Simulation summary

Within r2SCAN, La2CuAg2 (space group Amm2) is found to have a wavelength at the reflectance minimum of 410 nm and a reflectance at the local minimum of the reflection spectrum of 39 %.
the yttrium molybdenum oxide Y₂Mo₂O₇ (space group I4₁/a, tetragonal) was studied in r2SCAN+U, where its maximum phonon frequency equals 754 1/cm, its mean vibrational frequency equals 342 1/cm, its equivalent Debye temperature for the first phonon frequency moment equals 657 K, its largest gap in the vibrational density of states (VDOS) equals 55 1/cm, its zero-point energy (ZPE) equals 63.7 meV atom⁻¹ and its specific heat capacity at constant volume cV (T = 298 K) equals 0.444 J g⁻¹ K⁻¹.
Ca₃Cu₄Zn₄ intermetallic (space group I4̄3m, cubic) was studied in r2SCAN, where its adsorption energy E_ads of H at the r2SCAN level equals -0.74 eV, its DFT-r2SCAN CH₃ adsorption energy equals 0.11 eV and its r²SCAN adsorption energy difference ΔE_H − ΔE_CH₃ equals -0.85 eV.
Within HSE06+SOC, p-type carriers in double perovskite La₂MgGeO₆ is found to have a Seebeck coefficient at 300 K and a carrier concentration of 1e+18 cm⁻³ of 773 μV K⁻¹, a Seebeck coefficient at 300 K and a carrier concentration of 1e+19 cm⁻³ of 575 μV K⁻¹, a Seebeck coefficient at 300 K and a carrier concentration of 1e+20 cm⁻³ of 377 μV K⁻¹ and a Seebeck coefficient at 300 K and a carrier concentration of 1e+21 cm⁻³ of 184 μV K⁻¹.
In₆NSb₅ (space group Pmm2, orthorhombic) was studied in PET-OMAD-S (machine-learned potential) (remark: without LO-TO splitting), where its top zone-centre optical mode equals 484 1/cm.
N on the O site in orthorhombic scandium molybdate (8d site (0.03, 0.32, 0.42), growth conditions most favorable to the defect) was studied in r2SCAN with HSE06 band edges, where its charge-state 0 formation energy (EF at the VB maximum) equals 3.69 eV and its charge-state -1 formation energy (EF at the VB maximum) equals 6.09 eV.
Ge₇P₁₆Se₇ (space group Pm, monoclinic) was studied in r2SCAN+rVV10, an upper bound, where its stabilisation energy of the polar phase relative to the non-polar reference equals 21.8 meV atom⁻¹.
Within r2SCAN+rVV10 shifted to the HSE06 gap, Cs2Tm2HfS6 (space group C2/m) is found to have a zero-frequency electronic refractive index of 2.21, an ε∞ of 4.87, a refractive index n (λ = 589 nm) of 2.32, a Δn (long-wavelength limit) of 0.115, a birefringence at a wavelength of 589 nm of 0.154 and a Vd of 13.
YAgAl intermetallic (space group Imm2, orthorhombic) was studied in r2SCAN, where its K0 equals 81 GPa.
the bismuth rhenium oxide BiRe₃O₁₂ (space group R3c, rhombohedral) was studied in r2SCAN, where its nearest-neighbour Re–O distance equals 1.69 Å and its nearest-neighbour Bi–O distance equals 2.29 Å.
the silver cobalt sulfide AgCoS₂ (space group P6₃/mmc, hexagonal) was studied in r2SCAN, where its electron effective mass mn* (density of states) equals 1.6 m_e, its NC (300 K) equals 5e+19 cm^-3, its energy distance from the lowest conduction band to the next equals 0.76 eV, its hole effective mass mh* equals 2.2 m_e, its hole DOS mass mdh equals 5.1 m_e and its valence band effective density of states Nv at 300 K equals 2.9e+20 cm^-3.
Within r2SCAN, Na₂ScAsS₄ (space group P2/m, monoclinic) is found to have a volume of 20.1 Å3/atom.
Within r2SCAN+D3, green phase Y211 is found to have a calculated smallest direct band-gap energy Eg,dir of 1.61 eV.
the lithium yttrium copper phosphide LiYCu₂P₂ (space group P3̄m1, trigonal) was studied in r2SCAN, where its Drude plasma frequency equals 1.84 eV, its Fermi-surface rms average of vF equals 6.11 ×10⁵ m/s, its electrical resistivity times electron MFP equals 91.7 ×10⁻¹⁶ Ω m², its lowest plasma frequency ωp equals 1.79 eV, its maximum plasma energy ħω_p equals 1.93 eV and its resistivity scaling figure of merit ρλ for the best axis equals 86.2 ×10⁻¹⁶ Ω m².
Within the RPA on the bulk modulus (on r2SCAN's orbitals), ordered ZnSe₀.₇₅S₀.₂₅ (space group R3m, rhombohedral) is found to have a bulk modulus in the random-phase approximation of 68.9 GPa.
Ag2InAlTe4 (space group I-4) was studied in r2SCAN, where its electronic part of the relative permittivity at the r²SCAN level equals 8.54.
Within HSE06, CdAl3Sb3Te (space group Pmm2) is found to have a calculated smallest direct band-gap energy Eg,dir of 1.62 eV and a calculated band-gap energy (incl. SOC) of 1.31 eV.
the lutetium cadmium sulfide Lu₂CdS₄ (space group Fd3̄m, cubic) (600 K) was studied in r2SCAN, where its lattice contribution to the thermal conductivity equals 3.3 W/(m·K), its κ_lat without phonon-isotope scattering equals 3.4 W/(m·K), its phonon thermal conductivity κph in grains of size 100 nm equals 1.8 W/(m·K), its lattice thermal diffusivity equals 2.0 mm²/s, its CV equals 1.68 MJ/(m³ K) and its specific-heat-weighted anharmonic phonon linewidth in percent of frequency equals 3.5.
Within TASK, ScAl2N3 (space group Amm2) is found to have a calculated band gap of 2.98 eV.
Within rSCAN, the barium ruthenium gallium oxide Ba₂RuGaO₆ (space group Fm3̄m, cubic) (remark: not the ground state) is found to have an electron effective mass m* of 1.15 m_e.
Cs₂CuAuCl₂Br₄ (space group I4/mmm, tetragonal) was studied in MACE-MPA-0 (machine-learned potential), where its arithmetic mean of the Voigt and Reuss shear moduli equals 4.24 GPa, its E_VRH equals 11.40 GPa, its elastic modulus C11 equals 19.36 GPa, its elastic modulus C12 equals 13.87 GPa, its elastic modulus C13 equals 4.02 GPa and its elastic modulus C33 equals 27.35 GPa.
FeCo₂Ni₂ intermetallic (space group P4/n, tetragonal) (SL with (m, n) = (2, 2)) was studied in MACE-MPA-0 (machine-learned potential), where its volume equals 11.2 Å3/atom.
the double perovskite barium zinc tungstate (110) surface (terminated by 2 O over Ba₂ZnWO₂, from the bulk band edges) was studied in HSE06, where its surface EA equals 2.58 eV.
the rubidium cadmium hydride Rb₃CdH₅ (space group I4/mcm, tetragonal) was studied in MACE-MPA-0 (machine-learned potential), where its min. optical phonon freq. at Γ (imag. as negative) equals 40.32 1/cm.
a-Zr₀.₇Y₀.₂₁Hf₀.₀₉O₁.₆₇₆N₀.₁₄₆ was studied in r2SCAN+rVV10 (remark: a learned potential made the glass), where its k_min(300 K) in the Cahill-Pohl model equals 1.0 W/(m·K), its Cahill-Pohl minimum thermal conductivity at high temperature equals 1.2 W/(m·K), its speed of sound (longitudinal) equals 5.71 km/s and its transverse sound velocity vt equals 2.86 km/s.
Al on Mg's site in MgCdSi2As4 (space group I-4) (in the growth that favours it most) was studied in r2SCAN with HSE06 band edges, where its formation energy (EF = Eg/2) equals 0.59 eV.
ScRu2RhC (space group P4/mmm) was studied in r2SCAN, where its per-atom electron population of the occupied C(2p) states equals 3.2 and its centroid of the occupied C 2p PDOS (EF = 0) equals -5.85 eV.
Co₅In intermetallic (space group Cmmm, orthorhombic) was studied in r2SCAN, where its per-atom electron population of the occupied Co(3d) states equals 7.7, its centroid of the occupied Co 3d PDOS (EF = 0) equals -3.08 eV, its per-atom electron population of the occupied In(5s) states equals 1.3, its centroid of the occupied In 5s PDOS (EF = 0) equals -7.24 eV, its per-atom electron population of the occupied In(5p) states equals 2.9 and its centroid of the occupied In 5p PDOS (EF = 0) equals -4.12 eV.
Within r2SCAN, TaNb4W3 (space group Pmna) is found to have a distance between nearest niobium atoms of 2.79 Å, a nearest-neighbour Nb–W distance of 2.79 Å, a distance between nearest tungsten atoms of 2.80 Å and a nearest-neighbour Ta–W distance of 2.82 Å.
Within r2SCAN, Ta4GeB3 (space group P63/mmc) is found to have an abs. cross section per particle volume (small sphere in water, 400–700 nm) of 12 μm²/μm³ and an abs. cross section per particle volume (small sphere in water, 700–1350 nm) of 4.7 μm²/μm³.
Within PBEsol, WRh2Cu (space group I4/mmm) is found to have a min. optical phonon freq. at Γ (imag. as negative) of 139.8 1/cm.
the magnesium iron chromium oxide MgFe₂Cr₃O₈ (space group Cm, monoclinic) was studied in r2SCAN+U, where its magnetization M equals 0.00 μB per atom.